Computed values

| formula | space group | theory | result |
|---|---|---|---|
| Pb2STe | R3m | SevenNet-l3i5 (machine-learned potential) | unit cell volume (hexagonal axes) 1490 Å³; number of formula units Z 12 |
| KH₂OCl | Pmma | TM | unit-cell volume 181.6 Å³; number of formula units Z 2 |